At the DFT (r2SCAN) level, Li2BaBe4O6 (space group P4/ncc) (at 300 K) shows a frequency below which heat is carried (50%) of 70 cm-1 and a frequency below which heat is carried (90%) of 321 cm-1. At the r2SCAN+U level, Mg$_{6}$MnVO$_{8}$ (space group P4/mmm) (600 K) shows a frequency below which heat is carried (50%) of 100 cm-1 and a frequency below which heat is carried (90%) of 313 cm-1. At the r2SCAN+rVV10 level, Sc$_{2}$GeBr$_{2}$ (space group R$\bar{3}$m) (600 K) shows a frequency below which heat is carried (50%) of 59 cm-1 and a frequency below which heat is carried (90%) of 123 cm-1. According to DFT (r2SCAN), SrPbGeO$_{4}$ (space group P2$_{1}$2$_{1}$2$_{1}$) (600 K) has a frequency below which heat is carried (50%) of 32 cm-1 and a frequency below which heat is carried (90%) of 163 cm-1. At the DFT (r2SCAN) level, MnCoGe (space group Pnma) (at 300 K) shows a frequency below which heat is carried (50%) of 67 cm-1 and a frequency below which heat is carried (90%) of 190 cm-1. At the DFT (r2SCAN) level, CaBi2Ta2O9 (space group Cmc21) (at 300 K) shows a frequency below which heat is carried (50%) of 108 cm-1 and a frequency below which heat is carried (90%) of 436 cm-1. At the r2SCAN+U level, Ca$_{2}$CrNbO$_{6}$ (space group P2$_{1}$/c) (600 K) shows a frequency below which heat is carried (50%) of 83 cm-1 and a frequency below which heat is carried (90%) of 278 cm-1. At the r2SCAN+rVV10 level, SbS$_{2}$ (space group C2/m) (300 K) shows a frequency below which heat is carried (50%) of 46 cm-1 and a frequency below which heat is carried (90%) of 115 cm-1. At the DFT (r2SCAN) level, Bi$_{2}$MgS$_{4}$ (space group C2/m) (300 K) shows a frequency below which heat is carried (50%) of 38 cm-1 and a frequency below which heat is carried (90%) of 146 cm-1. At the DFT (r2SCAN) level, titanite-type CaAlSiO$_{4}$F (300 K) shows a frequency below which heat is carried (50%) of 99 cm-1 and a frequency below which heat is carried (90%) of 386 cm-1. According to DFT (r2SCAN), A15 Nb$_{3}$Te (600 K) has a frequency below which heat is carried (50%) of 114 cm-1 and a frequency below which heat is carried (90%) of 200 cm-1. At the DFT (r2SCAN) level, Sr$_{3}$Sc(BO$_{3}$)$_{3}$ (space group R$\bar{3}$) (600 K) shows a frequency below which heat is carried (50%) of 58 cm-1 and a frequency below which heat is carried (90%) of 288 cm-1.